Calculated properties

FePO4 (I41md) by r2SCAN+U -> E_f -1.81 eV/atom [measured: FePO4 (phase not stated): formation enthalpy -1297 kJ/mol]
BaCaZnBi2 (Cmc21, orthorhombic) by r2SCAN+rVV10 and r2SCAN -> mean optical dielectric constant 13.97